Computed values

crystal  symmetry  theory  remark  result
IrNi2Pt8RuSi8  Pm  PET-OMat-S (machine-learned potential)  -  volume of the unit cell 290.1 Å³; number of formula units Z 1; volume per atom 14.50 Å³
Si4V3Zr2  P2_1/c  r2SCAN  -  volume of the conventional unit cell 267.7 Å³; number of atoms in the cell 18
Ba3SrPt3  R-3  r2SCAN  -  unit cell volume (hexagonal axes) 1429 Å³; number of formula units Z 6; volume per atom 34.03 Å³
C4GaLiN4  P-43m  SCAN+rVV10  -  conventional cell volume 203.2 Å³; number of formula units Z 1
SrTiV2O8  P-3m1  r2SCAN  -  conventional cell volume (Z = 1) 175.7 Å³
BTiZr  Cm  optB88-vdW  -  unit cell volume (Z = 4) 180.2 Å³
Mn2FeGe3  Cmmm  r2SCAN  -  unit-cell volume 178.4 Å³; number of formula units Z 2
B2CS  I-42d  PBEsol  -  unit-cell volume 139.2 Å³; number of formula units Z 4
CSSc4Se2  Cmmm  LDA  -  unit cell volume (16 atoms) 271.9 Å³; volume per atom 16.99 Å³
Pd2PtRb2  P-3m1  r2SCAN  -  unit cell volume 187.8 Å³; number of atoms in the cell 5
Sr4NiO5  R-3m  r²SCAN+U  -  unit cell volume (hexagonal axes, Z = 3) 456.0 Å³
HfN2V  Pmmn  r2SCAN  not the ground state; doubtful  conventional cell volume (Z = 2) 82.12 Å³; volume per atom 10.27 Å³